Computed values

With mTASK, we obtain for MgCd₂ZnTe₄ (Pmm2, orthorhombic) an average electron effective mass of 0.18 m₀. With DFT (r2SCAN), we obtain for Ir2MnGa (P4/mmm) a total DOS at the Fermi energy calculated with SOC of 0.43 per eV per atom. Calculations on Ba₃B₆O₁₁F₂ (P2₁, monoclinic) with DFT (r2SCAN) yield a K0 of 93 GPa. Calculations on RuAgCo (Pmm2, orthorhombic) with PBEsol+DMFT yield a largest screened d-shell local moment in the paramagnetic phase of 1.790 Bohr magnetons and a largest equal-time local magnetic moment of any d shell of 1.926 Bohr magnetons. Calculations on Sr₆IrN (C2/m, monoclinic) with r²SCAN+rVV10 yield a nitrogen electric field gradient (Vzz) of 0.20 ×10²¹ V/m², an EFG asymmetry parameter η at the N site of 0.74, a size of the N NMR quadrupolar coupling CQ of 0.099 MHz and a highest N NQR frequency of 0.093 MHz. With DFT (r2SCAN), we obtain for Ca₃Ga₂Sn₂ (Immm, orthorhombic) a 450 nm reflectance of 51 %, a 550 nm reflectance of 46 %, a 633 nm reflectance of 44 % and a 650 nm reflectance of 43 %. Calculations on berlinite-type gallium phosphate (01−12) with a palladium(111) overlayer with r²SCAN+rVV10 (remark: this method failed a lab check: a work of adhesion's change between two substrates) yield an interfacial cleavage energy of 0.960 J/m^2, a min(W_sep, 2γ_metal) of 0.961 J/m^2 and a contact angle (CA) of 119 deg. With DFT (r2SCAN), we obtain for Zr₂Ti₅Co₂Ni (P4/mbm, tetragonal) an ωp of 2.38 eV, a vF,rms of 1.88 ×10⁵ m/s, a λ × ρ0 of 18.3 ×10⁻¹⁶ Ω m², a minimum plasma frequency of 1.95 eV, a maximum plasma energy ħω_p of 3.06 eV and a product of resistivity and electron mean free path along the most favourable axis of 11.9 ×10⁻¹⁶ Ω m². With r²SCAN+U+rVV10, we obtain for TiBr₂ (P6₃mc, hexagonal) an average electron effective mass of 4.10 m₀. Calculations on Siᵢ in SiSe₂ (I-42d, tetragonal) with r²SCAN+rVV10 with HSE06 band edges yield a 0–0 transition energy for electron capture starting from charge state +2 of 1.72 eV, a lattice relaxation energy for electron capture by the +2 charge state of 0.87 eV, a peak photon energy emitted if electron capture by the +2 charge state is radiative of 0.85 eV and an emission linewidth at 300 K for electron capture by the +2 charge state of 0.50 eV. With hybrid DFT (HSE06), we obtain for GaAlN₂ (P3m1, trigonal) (temperature: 300) a maximum directional lattice thermal conductivity κ_lat at T = 300 K (BTE with HSE06 force constants) of 215.16 W/m-K, an average isotopically pure lattice thermal conductivity at 300 K (BTE, HSE06) of 203.19 W/m-K, a τ_4ph⁻¹/τ_tot⁻¹ for heat-carrying phonons at T = 300 K (HSE06, Boltzmann equation) of 3.0 %, a phonon mean free path at which the normalized cumulative κL reaches 0.5 (BTE with HSE06, T = 300 K) of 536.5 nm, a κph(300 K) along a from HSE06 Boltzmann transport calculations of 215.16 W/m-K and a lattice thermal conductivity along the b axis at 300 K from the Boltzmann transport equation with HSE06 of 215.16 W/m-K. Calculations on LaAg₄Al (F-43m, cubic) with DFT (r2SCAN) yield an average Bader volume of La of 21.9 Å3, an average Bader volume of Ag of 19.7 Å3 and an average Bader volume of Al of 22.4 Å3. With hybrid DFT (HSE06), we obtain for Ta2Mn (I4/mmm) an elastic stiffness coefficient c13 of 149.1 GPa, an elastic stiffness coefficient c33 of 405.6 GPa, an elastic stiffness coefficient c44 of 133.4 GPa, a VRH Poisson's ratio of 0.261, a longitudinal acoustic velocity (polycrystalline average) of 5.290 km/s and a speed of sound (shear waves, polycrystal) of 3.010 km/s. With DFT (r2SCAN), we obtain for Zr3Ru (Immm) a real dielectric function ε1(633 nm) of -1.1 and an imaginary part of the dielectric constant at a wavelength of 633 nm of 27. With r²SCAN with HSE06 band edges, we obtain for a film of AlFe on a-ZrO₂ (remark: a learned potential made the glass; doubtful) a p-type Schottky barrier height of 4.19 eV. With DFT (PBEsol), we obtain for the (0001) surface of Cr3N2 (R-3c) (4.7 Å film) an electron work function of 5.61 eV. With DFT (r2SCAN), we obtain for Sc₈CoAg₂ (Cm, monoclinic) a cobalt electric field gradient (Vzz) of -9.13 ×10²¹ V/m², an EFG asymmetry parameter η at the Co site of 0.58, a size of the Co NMR quadrupolar coupling CQ of 92.7 MHz, a highest Co NQR frequency of 19.2 MHz, a silver electric field gradient (Vzz) of 6.41 ×10²¹ V/m² and an EFG asymmetry parameter η at the Ag site of 0.46. With DFT (r2SCAN), we obtain for Sc6Ge2BiSe3 (C2/m) a shortest Sc–Ge bond length of 2.69 angstrom, a shortest Sc–Se bond length of 2.72 angstrom and a shortest Sc–Bi bond length of 2.88 angstrom. Calculations on orthorhombic Sr2Ge (Pnma) with DFT (r2SCAN) yield a shortest Sr–Ge bond length of 3.18 angstrom. With DFT (r2SCAN), we obtain for neutral V_W in tetragonal WSi₂ (W-rich) a defect formation enthalpy ΔHf of 3.15 eV. With r²SCAN shifted to the HSE06 gap, we obtain for CuPtO₂ (Pmna, orthorhombic) a refractive index along the a axis at 589 nm of 3.21, a refractive index at 589 nm for light polarized along b of 2.98 and an index of refraction for c-polarized light (589 nm) of 2.94. Calculations on Sr2MnSbO6 (I4/m) with r²SCAN+U yield a Sr RMS displacement per axis at 298 K of 0.081 angstrom, a Mn RMS displacement per axis at 298 K of 0.061 angstrom, a Sb RMS displacement per axis at 298 K of 0.052 angstrom and an O RMS displacement per axis at 298 K of 0.089 angstrom. With r²SCAN+rVV10 shifted to the HSE06 gap, we obtain for NH₄PO₂N₂H₄ (P2₁/c, monoclinic) a photon energy hν at the 1 per micron onset of direct absorption of 7.20 eV, a calculated absorption edge offset above Eg of 0.85 eV, a photon energy hν at the 10 per micron onset of direct absorption of 8.17 eV, a direct optical absorption coefficient α at λ = 589 nm of 0.00 per μm and an ideal solar conversion efficiency of a 0.5 micron thick PV cell without phonon-assisted absorption of 0.0 %. With r²SCAN+rVV10 with HSE06 band edges, we obtain for a film of Fddd silver sulfate (111) on P4₂/mnm magnesium fluoride (100) an Ev(Ag₂SO₄) - Ev(MgF₂) of 4.40 eV and an Ec(Ag₂SO₄) - Ec(MgF₂) of -2.07 eV.